At the r2SCAN+rVV10 shifted to the HSE06 gap level, Fr4TlCl5 (I4) shows a direct optical absorption onset E$_{onset}$ at 1 μm⁻¹ of 5.15 eV, a computed absorption edge offset above E$_{g}$ of 0.03 eV, a direct optical absorption onset E$_{onset}$ at 10 μm⁻¹ of 5.15 eV, an α$_{direct}$ at λ = 589 nm of 0.00 per μm and an ideal solar cell efficiency for a 0.5 μm thick absorber with direct absorption only of 0.0 %.

According to r2SCAN+U shifted to the HSE06 gap, lanthanum bismuth iron oxide (LaBi$_{4}$Fe$_{5}$O$_{15}$) (P1, no. 1) has a direct optical absorption onset E$_{onset}$ at 1 μm⁻¹ of 3.47 eV, a computed absorption edge offset above E$_{g}$ of 0.16 eV, a direct optical absorption onset E$_{onset}$ at 10 μm⁻¹ of 3.65 eV, an α$_{direct}$ at λ = 589 nm of 0.00 per μm and an ideal solar cell efficiency for a 0.5 μm thick absorber with direct absorption only of 1.4 %.

At the r2SCAN+rVV10 shifted to the HSE06 gap level, C$_{12}$H$_{13}$NO$_{3}$S (P2$_{1}$, no. 4) shows a direct optical absorption onset E$_{onset}$ at 1 μm⁻¹ of 4.88 eV, a computed absorption edge offset above E$_{g}$ of 0.00 eV, a direct optical absorption onset E$_{onset}$ at 10 μm⁻¹ of 4.90 eV, an α$_{direct}$ at λ = 589 nm of 0.00 per μm and an ideal solar cell efficiency for a 0.5 μm thick absorber with direct absorption only of 0.0 %.

According to r2SCAN shifted to the HSE06 gap, cesium rubidium magnesium hydride (Cs$_{2}$RbMgH$_{5}$) (Immm, no. 71) has a direct optical absorption onset E$_{onset}$ at 1 μm⁻¹ of 3.53 eV, a computed absorption edge offset above E$_{g}$ of 0.44 eV, a direct optical absorption onset E$_{onset}$ at 10 μm⁻¹ of 4.45 eV, an α$_{direct}$ at λ = 589 nm of 0.00 per μm and an ideal solar cell efficiency for a 0.5 μm thick absorber with direct absorption only of 0.9 %.

At the r2SCAN shifted to the HSE06 gap level, ordered Cs$_{0.25}$Na$_{0.75}$NO$_{3}$ (R32, no. 155) shows a direct optical absorption onset E$_{onset}$ at 1 μm⁻¹ of 5.59 eV, a computed absorption edge offset above E$_{g}$ of 0.78 eV, a direct optical absorption onset E$_{onset}$ at 10 μm⁻¹ of 6.42 eV, an α$_{direct}$ at λ = 589 nm of 0.00 per μm and an ideal solar cell efficiency for a 0.5 μm thick absorber with direct absorption only of 0.0 %.

According to r2SCAN+rVV10 shifted to the HSE06 gap, gallium hafnium bromide (Ga$_{3}$HfBr$_{7}$) (Cm, no. 8) has a direct optical absorption onset E$_{onset}$ at 1 μm⁻¹ of 3.21 eV, a computed absorption edge offset above E$_{g}$ of 0.12 eV, a direct optical absorption onset E$_{onset}$ at 10 μm⁻¹ of 3.39 eV, an α$_{direct}$ at λ = 589 nm of 0.00 per μm and an ideal solar cell efficiency for a 0.5 μm thick absorber with direct absorption only of 2.6 %.

According to r2SCAN shifted to the HSE06 gap, LaRb$_{3}$As$_{2}$O$_{6}$ (P$\bar{3}$m1, no. 164) has a direct optical absorption onset E$_{onset}$ at 1 μm⁻¹ of 5.00 eV, a computed absorption edge offset above E$_{g}$ of 0.19 eV, a direct optical absorption onset E$_{onset}$ at 10 μm⁻¹ of 5.03 eV, an α$_{direct}$ at λ = 589 nm of 0.00 per μm and an ideal solar cell efficiency for a 0.5 μm thick absorber with direct absorption only of 0.0 %.

At the r2SCAN+rVV10 shifted to the HSE06 gap level, C$_{13}$H$_{8}$N$_{4}$S$_{4}$ (C2/c, no. 15) shows a direct optical absorption onset E$_{onset}$ at 1 μm⁻¹ of 3.23 eV, a computed absorption edge offset above E$_{g}$ of 0.03 eV, a direct optical absorption onset E$_{onset}$ at 10 μm⁻¹ of 3.34 eV, an α$_{direct}$ at λ = 589 nm of 0.00 per μm and an ideal solar cell efficiency for a 0.5 μm thick absorber with direct absorption only of 2.6 %.

At the r2SCAN+rVV10 shifted to the HSE06 gap level, rubidium samarium erbium sulfide (Rb$_{3}$Sm$_{2}$ErS$_{6}$) (C2/m, no. 12) (remark: 4f levels left out) shows a direct optical absorption onset E$_{onset}$ at 1 μm⁻¹ of 3.74 eV, a computed absorption edge offset above E$_{g}$ of 0.58 eV, a direct optical absorption onset E$_{onset}$ at 10 μm⁻¹ of 3.83 eV, an α$_{direct}$ at λ = 589 nm of 0.00 per μm and an ideal solar cell efficiency for a 0.5 μm thick absorber with direct absorption only of 0.4 %.

At the r2SCAN shifted to the HSE06 gap + SOC level, Rb$_{2}$BiMoO$_{8}$P (Ibca, no. 73) shows a direct optical absorption onset E$_{onset}$ at 1 μm⁻¹ of 4.62 eV, a computed absorption edge offset above E$_{g}$ of 0.14 eV, a direct optical absorption onset E$_{onset}$ at 10 μm⁻¹ of 4.65 eV, an α$_{direct}$ at λ = 589 nm of 0.00 per μm and an ideal solar cell efficiency for a 0.5 μm thick absorber with direct absorption only of 0.0 %.

According to r2SCAN+rVV10 shifted to the HSE06 gap, SOCl$_{2}$ (P2$_{1}$/c, no. 14) has a direct optical absorption onset E$_{onset}$ at 1 μm⁻¹ of 4.85 eV, a computed absorption edge offset above E$_{g}$ of 0.00 eV, a direct optical absorption onset E$_{onset}$ at 10 μm⁻¹ of 4.90 eV, an α$_{direct}$ at λ = 589 nm of 0.00 per μm and an ideal solar cell efficiency for a 0.5 μm thick absorber with direct absorption only of 0.0 %.

According to r2SCAN shifted to the HSE06 gap, Cu$_{2}$AsPO$_{7}$ (Cm, no. 8) has a direct optical absorption onset E$_{onset}$ at 1 μm⁻¹ of 4.27 eV, a computed absorption edge offset above E$_{g}$ of 0.09 eV, a direct optical absorption onset E$_{onset}$ at 10 μm⁻¹ of 4.34 eV, an α$_{direct}$ at λ = 589 nm of 0.00 per μm and an ideal solar cell efficiency for a 0.5 μm thick absorber with direct absorption only of 0.0 %.

According to r2SCAN+rVV10 shifted to the HSE06 gap, cesium mercury aluminum sulfide (CsHg$_{2}$AlS$_{4}$) (I222, no. 23) has a direct optical absorption onset E$_{onset}$ at 1 μm⁻¹ of 3.32 eV, a computed absorption edge offset above E$_{g}$ of 0.52 eV, a direct optical absorption onset E$_{onset}$ at 10 μm⁻¹ of 4.04 eV, an α$_{direct}$ at λ = 589 nm of 0.00 per μm and an ideal solar cell efficiency for a 0.5 μm thick absorber with direct absorption only of 1.9 %.

At the r2SCAN+U shifted to the HSE06 gap level, Cr2TiO5 (Cmcm) shows a direct optical absorption onset E$_{onset}$ at 1 μm⁻¹ of 3.30 eV, a computed absorption edge offset above E$_{g}$ of 0.30 eV, a direct optical absorption onset E$_{onset}$ at 10 μm⁻¹ of 3.77 eV, an α$_{direct}$ at λ = 589 nm of 0.00 per μm and an ideal solar cell efficiency for a 0.5 μm thick absorber with direct absorption only of 2.0 %.

At the r2SCAN+rVV10 shifted to the HSE06 gap level, magnesium aluminum selenide (MgAl$_{2}$Se$_{4}$) (P$\bar{4}$2m, no. 111) shows a direct optical absorption onset E$_{onset}$ at 1 μm⁻¹ of 3.32 eV, a computed absorption edge offset above E$_{g}$ of 0.19 eV, a direct optical absorption onset E$_{onset}$ at 10 μm⁻¹ of 4.56 eV, an α$_{direct}$ at λ = 589 nm of 0.00 per μm and an ideal solar cell efficiency for a 0.5 μm thick absorber with direct absorption only of 1.9 %.

At the r2SCAN+rVV10 shifted to the HSE06 gap level, Li2BaBr4 (I-42d) shows a direct optical absorption onset E$_{onset}$ at 1 μm⁻¹ of 5.87 eV, a computed absorption edge offset above E$_{g}$ of 0.10 eV, a direct optical absorption onset E$_{onset}$ at 10 μm⁻¹ of 6.58 eV, an α$_{direct}$ at λ = 589 nm of 0.00 per μm and an ideal solar cell efficiency for a 0.5 μm thick absorber with direct absorption only of 0.0 %.